HgCdSeTe [No. 156]
functional: r2SCAN
unit cell volume (8 atoms): 259.1 Å³
volume per atom: 32.39 Å³

rubidium fluoroberyllate [No. 62]
functional: r2SCAN
unit cell volume: 455.8 Å³
number of formula units Z: 4
volume per atom: 16.28 Å³

iridium platinum silicide (IrPtSi₂) [No. 26]
functional: PBE
unit cell volume: 119.3 Å³
number of atoms in the cell: 8

strontium copper antimonide (SrCuSb) [No. 194]
functional: PBE
unit cell volume (6 atoms): 159.7 Å³